Calculated properties

Task: estimate the DFT-r2SCAN result for ZrNb$_{2}$H$_{6}$ in Immm.
Answer: magnetic moment per formula unit 0.00 μB

Q: What does r2SCAN+rVV10 give for Sc4BiS2 in Pnma (remark: the magnetic order is undecided)?
A: The magnetic moment per formula unit is 0.50 μB.